First-principles data

[PBEsol] K2CeI5Br [Cm]: volume of the conventional unit cell = 745.1 Å³, number of formula units Z = 2, volume per atom = 41.39 Å³